Computed values

* Mg2Hg2SSe3 (P3m1): HISS+SOC unit cell volume (8 atoms) 211.8 Å³
* Ba$_{2}$SrNa (P4mm): PET-MAD-S 1.6 (machine-learned potential) unit cell volume 224.1 Å³, number of formula units Z 1